## Fe5 Si4 V1 (P4/mmm, tetragonal)
r²SCAN results
cell volume (10 atoms): 104.7 Å³

## Cs2 F6 In1 Sc1 (Fm$\bar{3}$m, cubic)
r²SCAN results
unit cell volume (Z = 4): 808.8 Å³

## O1 Pt1 S1 (P3m1, trigonal)
DFT-LDA results
conventional cell volume (3 atoms): 40.22 Å³

## F6 Sr1 V1 (Fm$\bar{3}$m, cubic)
GGA-PBEsol results
conventional cell volume: 608.8 Å³
number of formula units Z: 4
volume per atom: 19.03 Å³

## In2 Ni3 (Fddd, orthorhombic)
GGA-PBEsol results
unit cell volume: 582.7 Å³
number of atoms in the cell: 40

## B1 Ce2 Si3 (P6/mmm, hexagonal)
GGA-PBE results
cell volume: 215.4 Å³
number of atoms in the cell: 12
volume per atom: 17.95 Å³

## NaBrO3 (P213, no. 198)
SCAN results
unit cell volume (Z = 4): 290.4 Å³

## MgVAsO2F8 (Cm)
HSE06+D3(BJ) results
unit cell volume: 364.2 Å³
number of atoms in the cell: 26

## B19 VPt (Pmma)
rVV10 results
unit cell volume: 58.17 Å³
number of formula units Z: 2

## Ga1 Pt3 Y4 (Pm, monoclinic)
r²SCAN results
cell volume: 180.2 Å³
number of atoms in the cell: 8
volume per atom: 22.52 Å³

## Ir1 O3 Sr1 (Imma, orthorhombic)
GGA-PBEsol results
unit cell volume (20 atoms): 242.6 Å³

## Br2 Cl3 Cs2 I1 Sn2 (Amm2, orthorhombic)
SevenNet-l3i5 (machine-learned potential) results
conventional cell volume: 799.9 Å³
number of formula units Z: 2

## GaAl3N4 (P3m1)
PET-MAD-S 1.6 (machine-learned potential) results
cell volume V: 85.25 Å³
number of formula units Z: 1

## yttrium niobate (YNbO$_4$) (P2$_1$, monoclinic)
MACE-MPA-0 (machine-learned potential) results
conventional cell volume (Z = 2): 150.4 Å³
volume per atom: 12.53 Å³

## Au2 P2 S3 Se1 (Cm, monoclinic)
rVV10 results
volume of the unit cell: 373.1 Å³
number of atoms in the cell: 16

## Ge4 Hf1 Ru4 Zr2 (Immm, orthorhombic)
PET-OMat-S (machine-learned potential) results
volume of the conventional unit cell: 368.2 Å³
number of formula units Z: 2
volume per atom: 16.74 Å³

## Ba1 In2 Y1 (P4/mmm, tetragonal)
r²SCAN results
unit-cell volume: 127.9 Å³
number of atoms in the cell: 4

## O13 Pb4 Sn2 Ta2 (Imm2, orthorhombic)
GGA-PBEsol results
unit cell volume (Z = 2): 597.2 Å³

## ordered SrSb$_{0.5}$As$_{2.5}$ (Cm, monoclinic)
vdW-DF2 results
unit-cell volume: 484.2 Å³
number of atoms in the cell: 16
volume per atom: 30.26 Å³

## copper indium telluride (CuInTe$_2$) (I$\bar{4}$2d, tetragonal)
GGA-PBE results
unit cell volume (Z = 4): 501.0 Å³
volume per atom: 31.31 Å³

## In2 Se1 Te1 (R3m, rhombohedral)
r²SCAN results
unit cell volume (hexagonal axes): 408.8 Å³
number of formula units Z: 3
volume per atom: 34.07 Å³

## Au1 In3 Ni1 (P3m1, trigonal)
r2SCAN+rVV10 results
conventional cell volume: 97.50 Å³
number of atoms in the cell: 5

## Cr1 Cu1 Ga2 Ir2 Ti2 (Fmm2, orthorhombic)
r²SCAN results
cell volume (Z = 8): 893.9 Å³

## Mo1 Ti1 (C2/m, monoclinic)
WC results
volume of the conventional unit cell: 126.9 Å³
number of atoms in the cell: 8